First-principles data

Within PBEsol, orthorhombic LiSrSn2 (space group #63) is found to have an e-ph-limited resistivity at 300 K, minimised over current direction of 23.60 uOhm cm, a maximum-to-minimum directional resistivity ratio of 6.99, a Ziman resistivity ρe-ph at T = 77 K of 7.18 uOhm cm, a relative temperature coefficient of the electron-phonon resistivity, d(ln ρ)/dT, at 300 K of 0.35 % per K, a Drude scattering time τ at 300 K of 7.1 fs and a ħω_p (PBEsol) of 4.56 eV.

Within PBEsol, ScHfBeAl3 (space group R-3m) is found to have an e-ph-limited resistivity at 300 K, minimised over current direction of 40.94 uOhm cm, a maximum-to-minimum directional resistivity ratio of 1.23, a Ziman resistivity ρe-ph at T = 77 K of 4.65 uOhm cm, a relative temperature coefficient of the electron-phonon resistivity, d(ln ρ)/dT, at 300 K of 0.40 % per K, a Drude scattering time τ at 300 K of 12.3 fs and a ħω_p (PBEsol) of 3.01 eV.

orthorhombic ZrZnGa (space group #65) was studied in PBEsol, where its e-ph-limited resistivity at 300 K, minimised over current direction equals 16.95 uOhm cm, its maximum-to-minimum directional resistivity ratio equals 2.32, its Ziman resistivity ρe-ph at T = 77 K equals 4.27 uOhm cm, its relative temperature coefficient of the electron-phonon resistivity, d(ln ρ)/dT, at 300 K equals 0.36 % per K, its Drude scattering time τ at 300 K equals 12.9 fs and its ħω_p (PBEsol) equals 3.81 eV.

Within PBEsol, rhombohedral NaBa2Pt (space group #166) is found to have an e-ph-limited resistivity at 300 K, minimised over current direction of 35.72 uOhm cm, a maximum-to-minimum directional resistivity ratio of 1.18, a Ziman resistivity ρe-ph at T = 77 K of 9.49 uOhm cm, a relative temperature coefficient of the electron-phonon resistivity, d(ln ρ)/dT, at 300 K of 0.34 % per K, a Drude scattering time τ at 300 K of 12.9 fs and a ħω_p (PBEsol) of 3.09 eV.

Within PBEsol, hexagonal Hf2CP (space group #194) is found to have an e-ph-limited resistivity at 300 K, minimised over current direction of 20.06 uOhm cm, a maximum-to-minimum directional resistivity ratio of 3.23, a Ziman resistivity ρe-ph at T = 77 K of 2.94 uOhm cm, a relative temperature coefficient of the electron-phonon resistivity, d(ln ρ)/dT, at 300 K of 0.42 % per K, a Drude scattering time τ at 300 K of 9.2 fs and a ħω_p (PBEsol) of 4.51 eV.

Within PBEsol, tetragonal YPd2Si2 (space group #139) is found to have an e-ph-limited resistivity at 300 K, minimised over current direction of 9.13 uOhm cm, a maximum-to-minimum directional resistivity ratio of 2.40, a Ziman resistivity ρe-ph at T = 77 K of 2.44 uOhm cm, a relative temperature coefficient of the electron-phonon resistivity, d(ln ρ)/dT, at 300 K of 0.368 % per K, a Drude scattering time τ at 300 K of 11.0 fs and a ħω_p (PBEsol) of 5.44 eV.

Within r2SCAN, Ti2CdC (space group P63/mmc) is found to have an e-ph-limited resistivity at 300 K, minimised over current direction of 11.92 uOhm cm, a maximum-to-minimum directional resistivity ratio of 5.31, a phonon-limited resistivity at 77 K from the Ziman formula (r2SCAN) of 2.09 uOhm cm, a r2SCAN relative temperature coefficient of the electron-phonon resistivity, d(ln ρ)/dT, at 300 K of 0.404 % per K, a Drude relaxation time at 300 K (r2SCAN) of 17.2 fs and a Drude plasma frequency calculated with r2SCAN of 4.18 eV.

rhombohedral NaZn4SnAs2 (space group #166) was studied in PBEsol, where its e-ph-limited resistivity at 300 K, minimised over current direction equals 28.02 uOhm cm, its maximum-to-minimum directional resistivity ratio equals 62.68, its Ziman resistivity ρe-ph at T = 77 K equals 9.43 uOhm cm, its relative temperature coefficient of the electron-phonon resistivity, d(ln ρ)/dT, at 300 K equals 0.34 % per K, its Drude scattering time τ at 300 K equals 7.5 fs and its ħω_p (PBEsol) equals 3.94 eV.